crystal, symmetry, theory, bulk modulus [GPa]
Sb2Sc3Te, Immm, r2SCAN+rVV10, 71